Calculated properties

## Li₂CuPO₄ (Pmn2₁)
r²SCAN results
unit-cell volume (Z = 2): 161.0 Å³

## Mg₄PtZnGe₂ (P6̄m2)
GGA-PBEsol results
unit-cell volume: 146.0 Å³
number of atoms in the cell: 8